| Compound | Space group | Case | Method | Remark | Result | observed |
|---|---|---|---|---|---|---|
| rutile SnO2 | - | - | DFT-PBEsol | - | lowest optical phonon at the zone centre (negative if imaginary) 103.6 cm⁻¹; mean lattice thermal conductivity at 300 K 36.17 W/(m K); lattice thermal conductivity across the c axis at 300 K 30.03 W/(m K); lattice thermal conductivity along the c axis at 300 K 48.45 W/(m K); mean lattice thermal conductivity at 300 K with a single isotope of each element 38.08 W/(m K) | thermal conductivity = 30.3 W/(m K) (ceramic, 311 K, 98% SnO2, bulk density 6.62 g/cm3), thermal conductivity = 55 W/(m K) (rutile, in the basal plane), thermal conductivity = 51.4 W/(m K) (tetragonal, single crystal, along c, 298 K, laser flash) |
| CsHSO4 | P2_1/c, monoclinic | - | DFT-r2SCAN | - | mean phonon frequency (Cs) 58 cm-1; mean phonon frequency (H) 1637 cm-1; mean phonon frequency (S) 665 cm-1; mean phonon frequency (O) 485 cm-1 | - |
| La-Co-In compound LaCo2In | Pmma, orthorhombic | - | DFT-r2SCAN | - | nearest neighbours (Co–Co) 2.44 Å; nearest neighbours (La–Co) 2.77 Å; nearest neighbours (Co–In) 2.78 Å | - |
| Y3PtN | Cmcm | - | DFT-r2SCAN | - | volume 20.8 Å³/atom | - |
| Nb-V-In compound NbV2In | P4/mmm, tetragonal | - | DFT-r2SCAN | - | elastic constant (C11) 196 GPa; elastic constant (C12) 85.8 GPa; elastic constant (C13) 71.1 GPa; elastic constant (C33) 175 GPa; elastic constant (C44) 86.9 GPa; elastic constant (C66) 77.8 GPa | - |
| bismuth cobalt oxide Bi2Co2O7 | Fd-3m, cubic | - | r2SCAN+U | - | magnetic moment 0.18 μB/atom | - |
| silver vanadium oxide AgV3O8 | P2_1/m, monoclinic | (10-1) slab, half a plane of Ag termination above O | DFT-r2SCAN | - | tensile surface stress averaged over directions -0.3 N/m | - |
| Hf-Mn-Pd compound Hf2MnPd9 | P4/mmm, tetragonal | - | DFT-r2SCAN | - | volume 15.5 Å³/atom | - |
| AgRu(SO4)2 | C2/m | at 300 K | DFT-r2SCAN | - | isochoric heat capacity 2.17 MJ/(m³ K) | - |
| silver plutonium chloride AgPuCl6 | R-3, rhombohedral | - | r2SCAN+rVV10 | - | formation energy -1.51 eV/atom | - |
| silver nickel vanadium sulfide Ag2NiVS4 | P-42m, tetragonal | - | r2SCAN+U and HSE06 | - | largest longitudinal e 0.04 C/m²; largest longitudinal d 2.0 pC/N; largest shear d 4.6 pC/N; size of hydrostatic d 0.0 pC/N; largest longitudinal g 37.5 mV m/N; largest thickness coupling k2 0.1 % | - |
| calcium bismuth iridium oxide Ca2BiIrO8 | Cmmm, orthorhombic | - | r2SCAN with spin–orbit coupling | The undoped crystal's own electrons and holes change the coefficient by 10 μV/K or more up to 10¹⁹ per cm³ at 600 K and up to 10²⁰ at 900 K, and the second set's often at heavier doping and lower temperature too. Those values hang on the gap, and on giving electrons and holes the same relaxation time. r2SCAN usually makes a gap too narrow. HSE06 gives these bands a gap of 1.25 eV | undoped conductivity over relaxation time (c, 300 K) 0.0013 ×10¹⁸ per Ω m s; undoped conductivity over relaxation time (c, 600 K) 0.27 ×10¹⁸ per Ω m s; undoped conductivity over relaxation time (c, 900 K) 1.7 ×10¹⁸ per Ω m s | - |